Calculated properties

We ran r²SCAN on PbSi2Ge3 (No. 21) and found that its volume of the conventional unit cell (Z = 4) is 581.0 Å³.
We ran PET-OMAD-S (machine-learned potential) on InGa2AlAs4 (No. 111) and found that its volume of the conventional unit cell is 192.8 Å³ and its number of formula units Z is 1.
When RaHfSeS2 (No. 46) is calculated with r²SCAN+rVV10, the volume of the conventional unit cell is 522.8 Å³ and the number of atoms in the cell is 20.
When Pb2O3 (lead sesquioxide) (No. 14) is calculated with r²SCAN, the volume of the conventional unit cell is 312.6 Å³ and the number of formula units Z is 4.
We ran r²SCAN+rVV10 on Hg3Se2S (No. 36) and found that its volume of the conventional unit cell is 667.9 Å³ and its number of formula units Z is 4.
We ran r²SCAN on RbAl6Si2F27 (P-6m2) and found that its volume of the conventional unit cell (Z = 1) is 553.0 Å³.
When TaPO5 (No. 129) is calculated with PET-OMAD-S (machine-learned potential), the volume of the conventional unit cell (14 atoms) is 166.7 Å³ and the volume per atom is 11.91 Å³.
When ordered Al0.75Ga0.25P (No. 6) is calculated with r²SCAN, the volume of the conventional unit cell (8 atoms) is 164.0 Å³.